{"compound": "Si2Te3", "space_group": "P6_122, hexagonal", "method": "AMSET without the carriers' screening of phonons (r2SCAN's bands fitted to HSE06's, with spin-orbit coupling)", "electron mobility at n = 10¹⁹ cm⁻³ and 600 K (AMSET) [cm² V⁻¹ s⁻¹]": 12}